Calculated properties

compound; theory; remark; Φ_Bn [eV]; Φ_Bp [eV]
L21 Co2FeAl(111)/monoclinic Y2SiO5(10-1); r2SCAN+rVV10 with HSE06 band edges; this method failed a lab check: a barrier's change between two metals on one substrate; 2.03; 4.53
RuGa/AlAs(001); r2SCAN with HSE06 band edges; this method failed its lab check; 1.02; 0.97
P4/mmm MnAl(001) on Fd-3m MgAl2O4(100); r2SCAN+rVV10 with HSE06 band edges; this method failed a lab check: a barrier's change between two metals on one substrate; 2.59; 4.68
cubic TiN(100)/monoclinic MgV2O6(201); r2SCAN+rVV10 with HSE06 band edges; this method failed a lab check: a barrier's change between two metals on one substrate; 0.449; 3.53